According to PBEsol+DMFT, NiNb2S4Se2 (space group C2/m) (+1.2% shear strain between [001] and [010]) has a highest long-lived on-site d-electron moment in the paramagnetic (PM) phase of 0.073 μB, a maximum equal-time d-shell moment of 1.655 μB and a mass enhancement factor of 1.088.
At the PBEsol+DMFT level, Mo2NbC2 (space group R-3m) shows a highest long-lived on-site d-electron moment in the paramagnetic (PM) phase of 0.127 μB, a maximum equal-time d-shell moment of 1.755 μB and a mass enhancement factor of 1.106.
At the PBEsol+DMFT level, Ag3Ir3Ru2 (space group Pmm2) shows a highest long-lived on-site d-electron moment in the paramagnetic (PM) phase of 0.404 μB, a maximum equal-time d-shell moment of 1.616 μB and a mass enhancement factor of 1.212.
According to PBEsol+DMFT, Pt2Ni3Fe4 (space group Imm2) has a highest long-lived on-site d-electron moment in the paramagnetic (PM) phase of 2.518 μB and a maximum equal-time d-shell moment of 2.767 μB.
According to PBEsol+DMFT, the (001) surface of Nb2O2F3 (space group C2/c) (8.1 Å film) has a highest long-lived on-site d-electron moment in the paramagnetic (PM) phase of 0.437 μB, a maximum equal-time d-shell moment of 1.440 μB and a mass enhancement factor of 1.402.
According to PBEsol+DMFT, Sn2Co3Sc2 (space group R3m) has a highest long-lived on-site d-electron moment in the paramagnetic (PM) phase of 0.190 μB, a maximum equal-time d-shell moment of 1.403 μB and a mass enhancement factor of 1.286.
According to PBEsol+DMFT, Al2IrMn2B2 (space group Cmmm) has a highest long-lived on-site d-electron moment in the paramagnetic (PM) phase of 0.670 μB, a maximum equal-time d-shell moment of 1.951 μB and a mass enhancement factor of 1.794.
At the PBEsol+DMFT level, the (10-10) surface of IrCo (space group P-3m1) (9.2 Å film) shows a highest long-lived on-site d-electron moment in the paramagnetic (PM) phase of 1.228 μB, a maximum equal-time d-shell moment of 1.772 μB and a mass enhancement factor of 2.200.
According to PBEsol+DMFT, a neutral selenium vacancy (Vac_Se) (next to 1 Ga, 2 Mn and 1 V) in VGaMn3Se8 (space group R3m) (26-atom cell) has a highest long-lived on-site d-electron moment in the paramagnetic (PM) phase of 3.123 μB and a maximum equal-time d-shell moment of 3.383 μB.
At the PBEsol+DMFT level, Ga substituting for Al (site 4 of 4) in Pt3Ni4Al7 (space group P4/mmm) (14.3% Ga) shows a highest long-lived on-site d-electron moment in the paramagnetic (PM) phase of 0.043 μB and a maximum equal-time d-shell moment of 0.931 μB.
At the PBEsol+DMFT level, Nb2CuS5O (space group P1) (+3% uniaxial strain along [010]) shows a highest long-lived on-site d-electron moment in the paramagnetic (PM) phase of 0.060 μB, a maximum equal-time d-shell moment of 1.619 μB and a mass enhancement factor of 1.024.
According to PBEsol+DMFT, TaPd5 (space group Cmmm) (+2.4% biaxial strain in the (010) plane) has a highest long-lived on-site d-electron moment in the paramagnetic (PM) phase of 0.019 μB, a maximum equal-time d-shell moment of 0.737 μB and a mass enhancement factor of 1.024.
According to PBEsol+DMFT, Ga2HgNiSr (space group P4/mmm) has a highest long-lived on-site d-electron moment in the paramagnetic (PM) phase of 0.033 μB, a maximum equal-time d-shell moment of 0.952 μB and a mass enhancement factor of 1.068.
At the PBEsol+DMFT level, TiMnCo4 (space group F-43m) (+1.5% biaxial strain in the (001) plane) shows a highest long-lived on-site d-electron moment in the paramagnetic (PM) phase of 3.582 μB and a maximum equal-time d-shell moment of 3.732 μB.
At the PBEsol+DMFT level, CrRu2Si (space group R-3m) shows a highest long-lived on-site d-electron moment in the paramagnetic (PM) phase of 2.332 μB and a maximum equal-time d-shell moment of 2.780 μB.
According to PBEsol+DMFT, NiTiO3 (space group R32) (-1.5% biaxial strain in the (0001) plane) (remark: not the ground state) has a highest long-lived on-site d-electron moment in the paramagnetic (PM) phase of 1.841 μB and a maximum equal-time d-shell moment of 1.890 μB.